Computed values

formula & functional & remark & relative formation volume [%] & enthalpy of formation [eV/atom] & energy above competing phases [eV/atom] \\
\hline
Pt-alloyed Ni$_{13}$In$_9$ (Pt site fraction 5/13 on the Ni sublattice) & DFT (r2SCAN) & - & -13.0 & -0.323 & 0.062 \\
In-alloyed PtAl (In site fraction 6/12 on the Al sublattice) & DFT (r2SCAN) & it fails the test of stability & -10.4 & -0.794 & 0.057 \\